Simulation summary

Q: What does LDA give for IrMnBaAs2 (space group I-4m2, no. 119) (remark: doubtful: it relaxed to a cell whose proportions differ from the given one's by over 8%)?
A: The cell volume (10 atoms) is 200.0 Å³.

Q: What does HSE give for MgSO4·H2O (space group C2/c, no. 15)?
A: The cell volume is 362.5 Å³, the number of formula units Z is 4 and the volume per atom is 10.07 Å³.